DFT results

At the rev-vdW-DF2 level, an atomically thin sheet of hexagonal molybdenum ditelluride (layer count 3) shows an E<sub>vac</sub> − E<sub>VBM</sub> of 4.99 eV. In experiments on MoTe2 (P63/mmc), the surface ionisation energy is 4.9 eV ((0001) face, photoemission). At the r2SCAN+D3(BJ) level, an atomically thin sheet of scandium chloride (ScCl<sub>3</sub>) (R-3) (1 ML) shows a cleavage energy E<sub>cl</sub> of 0.18 J/m^2. At the DD-RSH-CAM with spin-orbit coupling level, BiFTe (P6<sub>3</sub>mc) shows a calculated E<sub>g</sub> of 0.89 eV. According to r2SCAN+rVV10, CoFeH<sub>2</sub>O<sub>4</sub> (Pm) has a maximum local magnetic moment of 3.73 μ_B, a magnetisation μ<sub>0M</sub> of 0.00 T and a ferromagnetic stabilization energy relative to the lowest competing magnetic order of -89 meV per magnetic atom.